Computed values

CaTi2N3 in Immm | r2SCAN meta-GGA | unit cell volume (12 atoms) 142.2 Å³ | volume per atom 11.85 Å³
ordered MgTe0.25Se0.5S0.25 in P-4m2 | r²SCANh | unit cell volume (8 atoms) 215.4 Å³
PtAl in R-3m | MEAM (force field) | unit cell volume (hexagonal axes) 88.45 Å³ | number of atoms in the cell 6
HfTi3O8 in Cm | DFT (PBEsol) | unit cell volume 299.3 Å³ | number of formula units Z 2
pyrochlore Pb2Sb2O7 | DFT (PBE) | unit cell volume 1280 Å³ | number of formula units Z 8 | volume per atom 14.55 Å³
epsilon-FeSi in P213 | DFT (PBE) | unit cell volume 87.99 Å³ | number of formula units Z 4 | volume per atom 11.00 Å³
ZnBe4S2Se3 in Imm2 | DFT (PBEsol) | unit cell volume (Z = 2) 334.9 Å³
KSrLaV2O8 in R3m | r2SCAN meta-GGA | unit cell volume (hexagonal axes) 544.8 Å³ | number of atoms in the cell 39 | volume per atom 13.97 Å³
cubic LaFeO3 | r2SCAN meta-GGA | unit cell volume (5 atoms) 58.95 Å³ | volume per atom 11.79 Å³
CdSnO3 in C2/m | r²SCAN+rVV10 | unit cell volume (20 atoms) 267.6 Å³ | volume per atom 13.38 Å³
CdMg2ZnS3Se in Cm | SevenNet-0+D3(BJ) (machine-learned potential) | unit cell volume (16 atoms) 369.3 Å³
Mn3CuO4 in Fmmm | HSE06 hybrid DFT | unit cell volume 362.2 Å³ | number of formula units Z 4 | volume per atom 11.32 Å³
rock-salt YBi | DFT (PBE) | unit cell volume (Z = 4) 253.9 Å³ | volume per atom 31.73 Å³
CaTlO6Br in P312 | DFT-LDA | unit cell volume 118.8 Å³ | number of atoms in the cell 9
ordered BaZr0.25Ti0.75O3 in I4mm | r2SCAN meta-GGA | unit cell volume 534.8 Å³ | number of atoms in the cell 40
ZnTiF6 in R-3 | HSE06 hybrid DFT | unit cell volume (hexagonal axes) 345.5 Å³ | number of formula units Z 3
Bi3Ni2TaO9 in P3c1 | r²SCAN+U | unit cell volume (30 atoms) 386.4 Å³ | volume per atom 12.88 Å³
TiV2Tc2Co in P-3m1 | r2SCAN meta-GGA | unit cell volume (6 atoms) 80.76 Å³
Ru2CrSb in Fm-3m | r2SCAN meta-GGA | unit cell volume (Z = 4) 239.2 Å³
Fe2PtPd in Pmmm | SevenNet-0 (machine-learned potential) | unit cell volume 55.29 Å³ | number of formula units Z 1
TiFe4Pd in F-43m | MACE-MPA-0 (machine-learned potential) | unit cell volume (24 atoms) 314.7 Å³ | volume per atom 13.11 Å³
Er2MoO5 in P42/m | r2SCAN meta-GGA | unit cell volume (32 atoms) 413.4 Å³
Pb3S2BrCl in Cm | DFT (PBEsol) | unit cell volume 440.2 Å³ | number of atoms in the cell 14 | volume per atom 31.45 Å³
Ba4Cu2O3S3 in Cm | DFT (PBE) | unit cell volume (24 atoms) 534.9 Å³ | volume per atom 22.29 Å³